DFT results

We ran r²SCAN on monoclinic HgZnI4 [No. 15] and found that its r2SCAN mean in-plane electron effective mass me* is 0.29 m0.